crystal	space group	theory	result
Y₈C₃Se₄S	R3̄m	r²SCAN	4d orbital population per Y atom (occupied states) 1.9; 2p orbital population per C atom (occupied states) 3.4; mean energy of the filled carbon 2p states measured from the Fermi level -2.04 eV; 4p orbital population per Se atom (occupied states) 4.7; mean energy of the filled selenium 4p states measured from the Fermi level -4.28 eV; 3p orbital population per S atom (occupied states) 4.6
Ca₅As₃H	P6₃/mcm	r²SCAN	4s orbital population per As atom (occupied states) 1.8; DOS-weighted average of E − E_VBM over occupied As 4s states -10.53 eV; 4p orbital population per As atom (occupied states) 4.9; DOS-weighted average of E − E_VBM over occupied As 4p states -2.42 eV; 1s orbital population per H atom (occupied states) 1.6; DOS-weighted average of E − E_VBM over occupied H 1s states -4.42 eV
Sr2AgSn6	Amm2	r²SCAN	4d orbital population per Ag atom (occupied states) 9.8; mean energy of the filled silver 4d states measured from the Fermi level -5.57 eV; 5s orbital population per Sn atom (occupied states) 1.6; mean energy of the filled tin 5s states measured from the Fermi level -7.16 eV; 5p orbital population per Sn atom (occupied states) 2.9; mean energy of the filled tin 5p states measured from the Fermi level -2.46 eV
Ru2GaGe	Fm-3m	r²SCAN	4s orbital population per Ge atom (occupied states) 1.2; mean energy of the filled germanium 4s states measured from the Fermi level -9.78 eV; 4p orbital population per Ge atom (occupied states) 2.5; mean energy of the filled germanium 4p states measured from the Fermi level -4.60 eV